{"compound": "TiNbSb", "space_group": "I4/mmm, #139", "method": "HSE06", "heat of formation [eV per atom]": -0.49}
{"compound": "C24H30CdN4O10S2", "space_group": "C2, #5", "method": "r2SCAN+rVV10", "heat of formation [eV per atom]": -0.37}
{"compound": "YPt2Zn3", "space_group": "Imm2", "method": "MACE-MPA-0 (machine-learned potential)", "heat of formation [eV per atom]": -0.71}
{"compound": "LiSn3AsTe5", "space_group": "R3m, #160", "method": "HSE06", "heat of formation [eV per atom]": -0.29}
{"compound": "HfZrNbSb", "space_group": "I4/mmm, #139", "method": "WC", "remark": "doubtful: it includes the strain energy of another functional's geometry", "heat of formation [eV per atom]": -0.37}
{"compound": "Cs4RhO4", "space_group": "C2/m", "method": "AM05", "remark": "doubtful: it includes the strain energy of another functional's geometry", "heat of formation [eV per atom]": -1.27}
{"compound": "HfNbRu2N4", "space_group": "P3m1, #156", "method": "r2SCAN", "remark": "doubtful: two programs disagree under PBEsol", "heat of formation [eV per atom]": -0.47}
{"compound": "CaBe2Ge2-type TbIr2Si2", "method": "r2SCAN", "heat of formation [eV per atom]": -1.16}